Calculated properties

Compound & Symmetry & Case & Functional & r2SCAN superconducting transition temperature at a doping of 0.05 holes per atom [K] & Anisotropic Tc at a doping of 0.05 holes per atom (r2SCAN) [K] & r2SCAN electron-phonon coupling constant λ at a doping of 0.05 holes per atom & Allen–Dynes log-average phonon frequency (0.05 holes/atom, r2SCAN) [meV] & experiment \\
\hline
SiC & P42/mnm, No. 136 & carriers: holes, per-atom: 0.05 & DFT-r2SCAN & 0.0 & 0.0 & 0.27 & 55.2 & SiC (phase not stated, 6-layer polytype): superconducting temperature 1.45 K (polycrystal, 1.9e+21 carriers per cm³, heavily boron-doped, p-type; mixed 3C and 6H sample with unreacted Si, resistivity and ac susceptibility) \\